inverse Heusler CoFe2Ga | GGA-PBE | ρ 8.48 g/cm3 | energy above the convex hull of competing phases 33 meV per atom | cohesive energy E_c 4.51 eV per atom | DOS at the Fermi level 0.93 per eV per atom
CaSbSr [I4/mmm] | r2SCAN meta-GGA | ρ 3.99 g/cm3 | energy above the convex hull of competing phases -45 meV per atom | cohesive energy E_c 3.26 eV per atom
BaLa2N4O3W2 [I4/mmm] | r2SCAN+rVV10 | ρ 8.92 g/cm3 | energy above the convex hull of competing phases 42 meV per atom | cohesive energy E_c 6.64 eV per atom | DOS at the Fermi level 0.13 per eV per atom
CrNbSi [P-62m] | r2SCAN meta-GGA | ρ 6.53 g/cm3 | cohesive energy E_c 5.33 eV per atom | DOS at the Fermi level 0.48 per eV per atom; vs experiment: density = 6.6 g/cm³ (Fe2P type, direct density measurement)